Simulation summary

r2SCAN+SOC predicts that electrons in YZnF5 (space group C2/c) has a peak τ-scaled power factor σS²/τ at 300 K of 3.2 ×10¹⁰ W/(m K² s), a peak τ-scaled power factor σS²/τ at 600 K of 8.9 ×10¹⁰ W/(m K² s) and a peak τ-scaled power factor σS²/τ at 900 K of 16 ×10¹⁰ W/(m K² s).